Calculated properties

Crystal, Symmetry, Method, Result
Bi2Sr4O, I4mm, r²SCAN0, conventional cell volume (Z = 2) 440.4 Å³
SnMgSb2, Pna21, r²SCAN+rVV10, unit-cell volume (16 atoms) 549.9 Å³